{"formula": "Zn(C4H6N2)(HPO3)", "sg": "P2_1/c", "xc": "r²SCAN+rVV10", "density [g/cm³]": 2.00, "energy above competing phases [meV/atom]": 180, "cohesive energy [eV/atom]": 4.55}
{"formula": "WMo2O8", "sg": "P-3m1", "xc": "r²SCAN+rVV10", "volume [Å³ per atom]": 15.1}
{"formula": "Ga5AlP3Sb3", "sg": "Pmm2", "case": "neutral Al on the P site (Al(P)) (site 3 of 3), 24-atom cell", "xc": "HSE06", "remark": "doubtful: the moment doesn't fit the electron count, so bands are partly filled on this k-mesh", "calculated widest gap near the Fermi level [eV]": 0.591, "calculated gap between filled and empty levels [eV]": 0.000, "net spin moment of the cell [μB]": 1.25, "largest spin moment on one atom [μB]": 0.250}
{"formula": "Mg2Ti4O9", "sg": "P-3c1", "xc": "r²SCAN+U shifted to the HSE06 gap", "calculated onset above band gap [eV]": 0.03, "onset of direct absorption at 10 per μm [eV]": 0.93, "efficiency of an ideal solar cell 0.5 μm thick by direct absorption [%]": 26.4}
{"formula": "Ta3B2", "sg": "P4/mbm", "xc": "r2SCAN", "mean phonon frequency (Ta) [cm-1]": 171, "mean phonon frequency (B) [cm-1]": 536}
{"formula": "KMn2O(HPO4)(PO4)", "sg": "P2_1/m", "xc": "r²SCAN + SOC", "magnetic anisotropy constant [MJ/m³]": 0.20, "magnetic anisotropy energy [meV per magnetic atom]": 0.12, "magnetic anisotropy field [T]": 1.0, "magnetic hardness parameter": 0.99, "bound on the energy product [kJ/m³]": 52, "spin magnetisation [T]": 0.51}
{"formula": "Ga2IBr", "sg": "C2/m", "xc": "PET-OMAD-S+D3(BJ) (machine-learned potential)", "volume [Å³ per atom]": 31.7}
{"formula": "KNa2YSi6O15", "sg": "Imma", "xc": "r2SCAN", "energy above hull [meV/atom]": 0.0, "cohesive energy [eV/atom]": 6.12, "density [g/cm³]": 2.84}
{"formula": "BaTl8", "sg": "I4/mmm", "case": "(112) surface", "xc": "r²SCAN+rVV10", "remark": "perhaps lowered by a distortion", "surface energy [J/m²]": 0.47}
{"formula": "InVSe3", "sg": "P2_1/m", "xc": "r2SCAN", "mean Bader charge (In) [e]": 1.14, "mean Bader charge (V) [e]": 1.36, "mean Bader charge (Se) [e]": -0.83}
{"formula": "FrLiI2", "sg": "P4/nmm", "xc": "r²SCAN+rVV10 shifted to the HSE06 gap", "refractive index at 589 nm (across c)": 1.89, "refractive index at 589 nm (along c)": 1.87}
{"formula": "In3AsP2", "sg": "Cc", "case": "Se on P's site, site 4a at 0.38 0.42 0.13, in the growth that favours it most", "xc": "r²SCAN+rVV10 with HSE06 band edges", "formation energy with Fermi level in mid gap [eV]": -0.21}
{"formula": "Ca3Zn2P4", "sg": "C2/m", "case": "at 600 K", "xc": "r2SCAN", "median free path (heat carriers) [nm]": 11, "median speed (heat carriers) [km/s]": 3.0, "median lifetime (heat carriers) [ps]": 3.4}
{"formula": "LaScCu2O4", "sg": "P-3m1", "xc": "HSE06+BSE", "remark": "doubtful", "binding energy of the lowest direct exciton [eV]": 0.527, "energy of the lowest bright exciton [eV]": 3.050, "refractive index at 589 nm with excitons": 2.453}
{"formula": "Ca2RhPuO6", "sg": "P2_1/c", "xc": "r²SCAN+U", "energy above hull [meV/atom]": 53, "density [g/cm³]": 6.86}
{"formula": "MnSnGe", "sg": "I4mm", "case": "spins parallel", "xc": "r2SCAN", "net moment [μB per atom]": 0.90}
{"formula": "half-Heusler NbIrSn", "case": "at 600 K", "xc": "r2SCAN", "median free path (heat carriers) [nm]": 37, "median speed (heat carriers) [km/s]": 2.5, "median lifetime (heat carriers) [ps]": 12}
{"formula": "BaZn2Bi2", "sg": "I4/mmm", "xc": "HSE06", "remark": "doubtful: it includes the strain energy of another functional's geometry", "energy of formation [eV per atom]": -0.46}
{"formula": "C8H20N6S2", "sg": "Cc", "xc": "HSE06", "calculated band gap [eV]": 4.70}
{"formula": "TiV2O4", "sg": "Fmm2", "xc": "r²SCAN+U", "density [g/cm³]": 4.81}
{"formula": "ScGa2AlO6", "sg": "C2/c", "case": "at 300 K", "xc": "r2SCAN", "lattice thermal conductivity [W/(m K)]": 13, "isotopically pure lattice thermal conductivity [W/(m K)]": 13, "lattice thermal conductivity in 100 nm grains [W/(m K)]": 6.6, "lattice thermal diffusivity [mm²/s]": 4.6, "isochoric heat capacity [MJ/(m³ K)]": 2.77, "heat capacity weighted anharmonic linewidth percent of frequency": 1.2}
{"formula": "alpha-PtO2", "sg": "P-3m1", "case": "substitutional Fe impurity at the Pt site (Fe(Pt))", "xc": "the study of a defect (r²SCAN+rVV10, along one configuration coordinate)", "width of the defect's emission band at half its height, at 300 K [eV]": 0.18}
{"formula": "Ag2InAlSe4", "sg": "I-4", "xc": "HSEsol", "energy of formation [eV per atom]": -0.64}
{"formula": "Ti6SiSn2", "sg": "P-62m", "xc": "PBEsol", "lowest optical phonon at the zone centre (negative if imaginary) [cm⁻¹]": 115.3, "resistivity from phonons at 300 K (in the basal plane) [μΩ cm]": 96.93, "resistivity from phonons at 300 K (along c) [μΩ cm]": 14.90, "electron-phonon coupling constant λ": 0.163, "electrons' mean free path at 300 K [nm]": 7.756}
{"formula": "Ga2Te3", "sg": "Cc", "case": "Sm on Ga's site, site 4a at 0 0.09 0", "xc": "r²SCAN+rVV10 with HSE06 band edges", "zero phonon line (hole capture at charge -2) [eV]": 0.86, "relaxation energy (hole capture at charge -2) [eV]": 0.38, "mean phonon energy (hole capture at charge -2) [meV]": 12, "lower bound on the Huang Rhys factor (hole capture at charge -2)": 32.9, "classical barrier to nonradiative capture (hole capture at charge -2) [eV]": 0.14, "emission peak if radiative (hole capture at charge -2) [eV]": 0.47}
{"formula": "Ba2YAlTe5", "sg": "Cmc2_1", "xc": "r2SCAN", "net moment [μB per atom]": 0.00}
{"formula": "triclinic Mg2B2O5", "case": "hole carriers", "xc": "r²SCAN + SOC", "remark": "The holes are so heavy that they may hop rather than move in bands, which the calculation assumes", "Seebeck coefficient at 300 K (doping 1e+18 per cm³) [μV/K]": 742, "Seebeck coefficient at 300 K (doping 1e+19 per cm³) [μV/K]": 543, "Seebeck coefficient at 300 K (doping 1e+20 per cm³) [μV/K]": 345, "Seebeck coefficient at 300 K (doping 1e+21 per cm³) [μV/K]": 152}
{"formula": "PtRhCuAl", "sg": "P4_2/mmc", "xc": "HISS", "density of states within about 0.2 eV of the Fermi level [states/eV per atom]": 0.248}
{"formula": "Ru3RhPt2", "sg": "P3m1", "xc": "PBEsol", "lowest optical phonon at the zone centre (negative if imaginary) [cm⁻¹]": 41.82}
{"formula": "TaNbN", "sg": "P4/nmm", "xc": "r2SCAN", "lowest optical phonon at the zone centre (negative if imaginary) [cm⁻¹]": 98.98}
{"formula": "V5Mn4Ga", "sg": "P4/mmm", "xc": "r2SCAN", "states at the Fermi level [per eV per atom]": 0.73}
{"formula": "YScTa2Ge2", "sg": "P4mm", "xc": "r2SCAN", "interband ε2 (3 eV)": 16, "interband ε2 (5 eV)": 7.7}